Computed values

At the PET-MAD-S 1.6 (machine-learned potential) level, MgRhN [P4_2/mmc] shows a volume of the unit cell (Z = 2) of 79.62 Å³.

At the HSE06+D3 level, zinc-blende MgSe [F-43m] shows a volume of the unit cell of 202.3 Å³ and a number of atoms in the cell of 8.

According to TM, TaPt [P4/mmm] has a volume of the unit cell of 31.94 Å³ and a number of atoms in the cell of 2.

According to r2SCAN meta-GGA, WO3 [Pbcn] has a volume of the unit cell of 432.0 Å³ and a number of atoms in the cell of 32.

According to revPBE+D3(BJ), B1 InN has a volume of the unit cell of 101.6 Å³ and a number of formula units Z of 4.

At the GFN1-xTB (tight binding) level, TaSnSi8C10 [Pm] shows a volume of the unit cell (20 atoms) of 233.8 Å³.

At the r²SCAN+rVV10 level, A15 Nb3Si [Pm-3n] shows a volume of the unit cell of 131.6 Å³ and a number of formula units Z of 2.

According to revPBE, Mg4GeSiO8 [P3m1] has a volume of the unit cell (14 atoms) of 161.6 Å³.

According to r²SCAN+rVV10, BiGeNbSe6 [C2/c] has a volume of the unit cell of 1954 Å³ and a number of atoms in the cell of 72.

According to MACE-MPA-0 (machine-learned potential), Ag2HgGeTe2Se2 [C2] has a volume of the unit cell of 486.7 Å³ and a number of formula units Z of 2.

According to r2SCAN meta-GGA, YIrGe2 [Cmcm] has a volume of the unit cell of 309.6 Å³ and a number of formula units Z of 4.

At the r2SCAN meta-GGA level, Hf2VIn [P4/mmm] shows a volume of the unit cell (Z = 1) of 78.50 Å³ and a volume per atom of 19.62 Å³.

According to r2SCAN meta-GGA, SrIr2O6 [P-31m] has a volume of the unit cell (Z = 1) of 126.5 Å³ and a volume per atom of 14.05 Å³.

According to r2SCAN meta-GGA, Mn2RhIr [Cmmm] has a volume of the unit cell (Z = 2) of 108.6 Å³.

At the MACE-MPA-0 (machine-learned potential) level, NiAg6Al [P4/mmm] shows a volume of the unit cell (8 atoms) of 133.3 Å³ and a volume per atom of 16.67 Å³.

At the r2SCAN meta-GGA level, KZnN [P6_3/mmc] shows a volume of the unit cell (6 atoms) of 98.46 Å³.

At the DFT (PBEsol) level, PbSn2Se2Te [P3m1] shows a volume of the unit cell of 171.0 Å³, a number of atoms in the cell of 6 and a volume per atom of 28.50 Å³.

According to r²SCAN+rVV10, Li3Ag9Au4Te8 [R3] has a volume of the unit cell (hexagonal axes) of 1658 Å³ and a number of atoms in the cell of 72.

At the r²SCANh level, Au2S [Pn-3m] shows a volume of the unit cell of 147.0 Å³, a number of formula units Z of 2 and a volume per atom of 24.50 Å³.

According to r²SCAN+rVV10, C16H12Cl2O3 [Cc] has a volume of the unit cell of 1344 Å³, a number of atoms in the cell of 132 and a volume per atom of 10.18 Å³.

According to SevenNet-0 (machine-learned potential), sillimanite (Al2SiO5) has a volume of the unit cell of 342.9 Å³ and a number of atoms in the cell of 32.

At the WC level, Cs2Li4AsSb [Pmm2] shows a volume of the unit cell of 230.2 Å³ and a number of atoms in the cell of 8.

According to r2SCAN meta-GGA, FeIrCu2 [P4mm] (remark: not the ground state) has a volume of the unit cell of 49.93 Å³ and a number of atoms in the cell of 4.

According to HSE06 hybrid DFT, YIr2Ge2 [P4/nmm] has a volume of the unit cell (10 atoms) of 176.1 Å³ and a volume per atom of 17.61 Å³.